Calculated properties

## Ba2Mg3AlGe4 [P-4m2]
r2SCAN results
imaginary dielectric function ε_2 (interband only) at 3 eV: 21
imaginary dielectric function ε_2 (interband only) at 5 eV: 6.4

## Li3Cu4Ga2 [P-3m1]
r2SCAN results
color coordinate L*: 94
a* coordinate in CIELAB color space: -7
CIELAB b* (+ yellow, − blue): 24
C* value in CIELAB color space: 25

## ZrSn3S3Se5 [P3m1]
r2SCAN+rVV10 results
lowest zone-centre optic mode frequency (negative when imaginary): 15.65 cm^-1

## Nb2CS2/MoSe2 monolayer contact
r2SCAN+rVV10 results
unrelaxed work of separation W_sep: 0.375 J m-2
sheet-to-surface distance: 3.15 angstrom
work function Φ of the contact: 5.79 eV
vacuum-level shift ΔE_vac upon sheet adsorption: -0.306 eV

## Cs2Rb2KCuSb2 [R-3m], +2% biaxial strain in the (10-10) plane, other dimensions held
GW (G0W0@r2SCAN) results
calculated minimum direct band gap: 1.513 eV

## cubic dizirconium carbide(111) surface, outermost layer half a plane of C, subsurface 4 Zr
r2SCAN results
tensile surface stress τ averaged over in-plane directions: 1.3 N/m

## Ni2SbO3 [P-1]
r2SCAN+U results
hull distance: 316 meV atom⁻¹
mass per unit volume: 5.77 g/cm^3
formation enthalpy with spin-orbit coupling: -0.936 eV/atom

## Bi2Ge2Se5 [P-3m1]
HSE06 with spin–orbit coupling results
intrinsic a-axis conductivity normalised by the relaxation time τ at room temperature: 0.00052 ×10¹⁸ per Ω m s
intrinsic a-axis conductivity normalised by the relaxation time τ at 600 K: 0.090 ×10¹⁸ per Ω m s
intrinsic a-axis conductivity normalised by the relaxation time τ at 900 K: 0.68 ×10¹⁸ per Ω m s
σ_c/τ (undoped, 300 K): 0.00026 ×10¹⁸ per Ω m s
σ_c/τ (undoped, 600 K): 0.047 ×10¹⁸ per Ω m s
σ_c/τ (undoped, 900 K): 0.32 ×10¹⁸ per Ω m s

## Nb5Rh6Cu [Immm]
r2SCAN results
ΔE_f: -0.43 eV/atom

## YScTeO6 [P-31c], electrons
r2SCAN with spin–orbit coupling results
S at carrier concentration 1e+18 cm⁻³ and T = 900 K: -782 μV K⁻¹
S at carrier concentration 1e+19 cm⁻³ and T = 900 K: -584 μV K⁻¹
S at carrier concentration 1e+20 cm⁻³ and T = 900 K: -386 μV K⁻¹
S at carrier concentration 1e+21 cm⁻³ and T = 900 K: -191 μV K⁻¹

## Sr2Ir4Ga3Sn [P-4m2]
r2SCAN results
unscreened free-electron (Drude) plasma energy: 4.17 eV
smallest principal Drude plasma energy ħω_p: 2.81 eV
position of the lowest plasmon resonance: 13.01 eV
quasi-static Q_LSPR (−ε_1/ε_2) at 633 nm: 0.17
fraction of incident sunlight absorbed by an opaque specimen: 40 %
T_lum (film thickness 10 nm): 23 %

## MgCdHg3O5 [Cm]
MACE-MPA-0 (machine-learned potential) results
ΔE_f: -0.92 eV/atom